First-principles data

PbPtSe₃ in Cmcm by r2SCAN+rVV10 (remark: without scattering by electrons; metallic, and in good metals electrons carry most of the heat; the lattice part leaves out scattering by electrons, so may be too high) → κ_ph,a (300 K, r2SCAN BTE) 5.65 W/(m K), b-axis lattice thermal conductivity at 300 K from the Boltzmann transport equation with r2SCAN 1.07 W/(m K), r2SCAN BTE lattice thermal conductivity along c at 300 K 1.78 W/(m K), κ_L (avg., isotopically pure, 300 K, r2SCAN-BTE) 2.88 W/(m K), largest principal value of the r2SCAN BTE lattice thermal conductivity tensor at 300 K 5.65 W/(m K)